{"formula": "FeMn₂MoAs₂", "sg": "P4̄m2", "xc": "r2SCAN meta-GGA", "density [g/cm³]": 7.47, "cohesive energy E_c [eV atom⁻¹]": 3.99, "electronic DOS g(E_F) [per eV per atom]": 0.42}
{"formula": "InCe₃N", "sg": "Pm3̄m", "xc": "GGA-PBE", "density [g/cm³]": 7.59, "energy above the convex hull of competing phases [meV/atom]": -86, "cohesive energy E_c [eV atom⁻¹]": 4.96, "electronic DOS g(E_F) [per eV per atom]": 1.12}
{"formula": "diyttrium carbide electride", "xc": "GGA-PBE", "density [g/cm³]": 4.56, "energy above the convex hull of competing phases [meV/atom]": -105, "cohesive energy E_c [eV atom⁻¹]": 5.72, "electronic DOS g(E_F) [per eV per atom]": 0.54}
{"formula": "PdFeSc₂", "sg": "Fm3̄m", "xc": "r2SCAN meta-GGA", "density [g/cm³]": 6.16, "cohesive energy E_c [eV atom⁻¹]": 4.59, "electronic DOS g(E_F) [per eV per atom]": 0.587}
{"formula": "vanadyl dichloride (VOCl₂)", "sg": "Imm2", "xc": "r²SCAN+rVV10", "density [g/cm³]": 3.09, "energy above the convex hull of competing phases [meV/atom]": -50, "cohesive energy E_c [eV atom⁻¹]": 4.59, "measured": "VOCl2 (Immm): density 2.88 g/cm³ (293 K, pycnometry)"}
{"formula": "InY₂La", "sg": "P4/mmm", "xc": "r2SCAN meta-GGA", "density [g/cm³]": 5.88, "cohesive energy E_c [eV atom⁻¹]": 3.98, "electronic DOS g(E_F) [per eV per atom]": 0.669}
{"formula": "Hf₂PbSrO₆", "sg": "R3", "xc": "r²SCAN+rVV10", "density [g/cm³]": 9.04, "energy above the convex hull of competing phases [meV/atom]": 10, "cohesive energy E_c [eV atom⁻¹]": 6.82}
{"formula": "MnZnCuO₄", "sg": "Imma", "xc": "r²SCAN+U", "density [g/cm³]": 5.72, "energy above the convex hull of competing phases [meV/atom]": 4}
{"formula": "VMn₂F₆", "sg": "P3̄1m", "xc": "r2SCAN meta-GGA", "density [g/cm³]": 4.09, "energy above the convex hull of competing phases [meV/atom]": 38, "cohesive energy E_c [eV atom⁻¹]": 4.73}
{"formula": "Al₅Rb₂Fr₂F₁₉", "sg": "P4mm", "xc": "r2SCAN meta-GGA", "density [g/cm³]": 4.57, "energy above the convex hull of competing phases [meV/atom]": 47}
{"formula": "ScDyNa₂Se₄", "sg": "R3̄m", "xc": "DFT-LDA", "density [g/cm³]": 5.21}
{"formula": "lithium hypophosphite (LiH₂PO₂)", "sg": "C2/m", "xc": "r²SCAN+rVV10", "density [g/cm³]": 1.64, "energy above the convex hull of competing phases [meV/atom]": 55, "cohesive energy E_c [eV atom⁻¹]": 4.08}
{"formula": "PdTaCu₃Te₄", "sg": "P4̄2m", "xc": "r2SCAN meta-GGA", "density [g/cm³]": 7.50, "energy above the convex hull of competing phases [meV/atom]": 137, "cohesive energy E_c [eV atom⁻¹]": 3.84}
{"formula": "GaRu₂SrGe", "sg": "Fdd2", "xc": "GGA-PBE", "density [g/cm³]": 6.84, "energy above the convex hull of competing phases [meV/atom]": 70, "cohesive energy E_c [eV atom⁻¹]": 4.62, "electronic DOS g(E_F) [per eV per atom]": 0.79}
{"formula": "NbTa₄Ge₃B", "sg": "P3̄1m", "case": "no spin", "xc": "GGA-PBE", "density [g/cm³]": 12.51, "cohesive energy E_c [eV atom⁻¹]": 6.81, "electronic DOS g(E_F) [per eV per atom]": 0.49}
{"formula": "PaMg₂N₃", "sg": "C2/m", "xc": "r2SCAN meta-GGA", "density [g/cm³]": 7.05, "cohesive energy E_c [eV atom⁻¹]": 5.40}
{"formula": "CuLiTeI₆", "sg": "R3", "xc": "r²SCAN+rVV10", "density [g/cm³]": 5.04, "cohesive energy E_c [eV atom⁻¹]": 2.30}
{"formula": "TiBaNa₂O₄", "sg": "I4̄2m", "xc": "r2SCAN meta-GGA", "density [g/cm³]": 4.04, "energy above the convex hull of competing phases [meV/atom]": 7, "cohesive energy E_c [eV atom⁻¹]": 5.26}
{"formula": "CuRh₂", "sg": "P3̄m1", "xc": "GGA-PBEsol", "density [g/cm³]": 11.54, "electronic DOS g(E_F) [per eV per atom]": 1.08}
{"formula": "PdTa₂S₆", "sg": "C2/m", "xc": "vdW-DF3-opt2", "density [g/cm³]": 6.36, "energy above the convex hull of competing phases [meV/atom]": -22, "electronic DOS g(E_F) [per eV per atom]": 0.14}
{"formula": "FeHfH₆", "sg": "F4̄3m", "xc": "r2SCAN meta-GGA", "density [g/cm³]": 6.86, "energy above the convex hull of competing phases [meV/atom]": -95, "cohesive energy E_c [eV atom⁻¹]": 3.43}
{"formula": "IrV₂C", "sg": "P6₃/mmc", "xc": "r2SCAN meta-GGA", "density [g/cm³]": 11.16, "energy above the convex hull of competing phases [meV/atom]": 10, "cohesive energy E_c [eV atom⁻¹]": 6.64, "electronic DOS g(E_F) [per eV per atom]": 0.62}
{"formula": "GaAuHf", "sg": "P6̄m2", "xc": "r2SCAN meta-GGA", "density [g/cm³]": 13.60, "cohesive energy E_c [eV atom⁻¹]": 4.78, "electronic DOS g(E_F) [per eV per atom]": 0.29}
{"formula": "Zr3Nb2Ge3B", "sg": "P-1", "xc": "r2SCAN meta-GGA", "density [g/cm³]": 7.43, "energy above the convex hull of competing phases [meV/atom]": 97, "cohesive energy E_c [eV atom⁻¹]": 6.09, "electronic DOS g(E_F) [per eV per atom]": 0.33}